DFT results

Calculations on Sr3MgRu2O9 (P21/c) with DFT-r2SCAN yield a calculated direct band gap of 1.24 eV.